Computed values

| formula | space group | theory | result |
|---|---|---|---|
| corundum-type Ga2O3 | - | PBEsol | volume of the conventional unit cell (hexagonal axes, 30 atoms) 291.2 Å³; volume per atom 9.708 Å³ |
| Co2 Ge1 Pd1 Si2 | P4/mmm | MS-PBEl | volume of the conventional unit cell 73.17 Å³; number of atoms in the cell 6; volume per atom 12.20 Å³ |
| Au1 Lu1 Si1 | P-6m2 | PBEsol | volume of the conventional unit cell (Z = 2) 111.1 Å³ |
| Ga2S3 | I41md | PBEsol | volume of the conventional unit cell (Z = 4) 486.3 Å³; volume per atom 24.31 Å³ |
| Ba4 Hf3 S12 Zr1 | P-1 | PBEsol | volume of the conventional unit cell 478.4 Å³; number of atoms in the cell 20 |
| MgZn4O5 | P3m1 | r2SCANh | volume of the conventional unit cell 234.8 Å³; number of atoms in the cell 20; volume per atom 11.74 Å³ |
| O3 Pb1 Zr1 | P4mm | MACE-MPA-0 (machine-learned potential) | volume of the conventional unit cell 75.96 Å³; number of formula units Z 1; volume per atom 15.19 Å³ |
| Cd3 K2 P4 Si1 | P-3m1 | r²SCAN | volume of the conventional unit cell 489.8 Å³; number of atoms in the cell 20 |
| Li2SiAs2 | I-42d | r2SCAN+rVV10 | volume of the conventional unit cell 389.4 Å³; number of formula units Z 4 |
| Pd1 Pt1 Se2 | P-3m1 | PBE | volume of the conventional unit cell (Z = 1) 76.68 Å³; volume per atom 19.17 Å³ |
| Co1 Ir1 Si2 Y1 | I-4m2 | PET-OMat-S (machine-learned potential) | volume of the conventional unit cell 157.2 Å³; number of atoms in the cell 10 |
| Mg1 O2 Zn1 | Pmc21 | LDA | volume of the conventional unit cell 92.15 Å³; number of atoms in the cell 8 |
| Pd2Pt2Ni7 | C2/m | PBEsol | volume of the conventional unit cell 266.7 Å³; number of formula units Z 2 |
| Fe1 Ge4 Mn3 | R3 | r²SCAN | volume of the conventional unit cell (hexagonal axes, Z = 3) 326.6 Å³ |
| Ge2TeSe | R3m | r2SCAN+rVV10 | volume of the conventional unit cell (hexagonal axes) 301.6 Å³; number of formula units Z 3 |
| Nb1 P2 | C2/m | r²SCAN | volume of the conventional unit cell (Z = 4) 193.1 Å³ |
| Fe1 I1 Na1 O6 | P312 | PBEsol | volume of the conventional unit cell (9 atoms) 112.5 Å³ |
| La3Au2Si4 | C2/m | r²SCAN | volume of the conventional unit cell 410.8 Å³; number of formula units Z 2 |
| orthorhombic GeS | Pnma | rev-vdW-DF2 | volume of the conventional unit cell (Z = 4) 167.6 Å³ |
| Ba3 O9 Ta1 Zr2 | P4/mmm | SevenNet-0 (machine-learned potential) | volume of the conventional unit cell (Z = 1) 225.0 Å³ |
| Al1 Sc2 | I4/mmm | PET-OMAD-S (machine-learned potential) | volume of the conventional unit cell (Z = 2) 124.1 Å³; volume per atom 20.68 Å³ |
| BeHgGe2As4 | I-42m | WC | volume of the conventional unit cell 356.8 Å³; number of formula units Z 2; volume per atom 22.30 Å³ |
| Ca1 Co2 O4 | Cmcm | LDA | volume of the conventional unit cell 252.5 Å³; number of atoms in the cell 28 |
| F6 Li2 Pb1 | P321 | PET-MAD-S 1.6 (machine-learned potential) | volume of the conventional unit cell (27 atoms) 320.0 Å³ |
| Cl2 Cu3 H6 Mg1 O6 | P-3m1 | LDA | volume of the conventional unit cell 180.7 Å³; number of formula units Z 1 |
| Bi1 Cs1 Na2 | R-3m | HSE06 | volume of the conventional unit cell (hexagonal axes) 495.1 Å³; number of formula units Z 3 |
| Al1 Mg3 Sc3 Zn2 | P-62m | SCAN | volume of the conventional unit cell (9 atoms) 179.7 Å³ |
| Al2GeO5 | Cmcm | r2SCAN+D3(BJ) | volume of the conventional unit cell (Z = 4) 312.9 Å³ |
| Ca2 Pt6 Sb1 | C2/m | r²SCAN | volume of the conventional unit cell (18 atoms) 342.2 Å³; volume per atom 19.01 Å³ |
| Cu1 Mg3 Pd1 | Cmcm | PBEsol | volume of the conventional unit cell (Z = 4) 333.6 Å³ |
| F10 H1 P1 Sr2 | P-1 | r²SCAN | volume of the conventional unit cell 183.5 Å³; number of atoms in the cell 14 |
| YHfPt4Zn2 | P-6m2 | r²SCAN | volume of the conventional unit cell 141.8 Å³; number of atoms in the cell 8 |